First-principles data

| Compound | Symmetry | Method | Result |
|---|---|---|---|
| Cd4HgSeTe4 | I-4 | PET-OMat-S+D3(BJ) (machine-learned potential) | unit cell volume 670.1 Å³; number of formula units Z 2; volume per atom 33.51 Å³ |
| Cs2MoOBr5 | I4mm, #107 | PET-OMat-S+D3(BJ) (machine-learned potential) | volume of the unit cell (Z = 2) 614.9 Å³; volume per atom 34.16 Å³ |